| Compound | Space group | Theory | Unit-cell volume (16 atoms) [Å³] |
|---|---|---|---|
| Zn2BeMgO4 | I-42m, #121 | vdW-DF3-opt2 | 167.9 |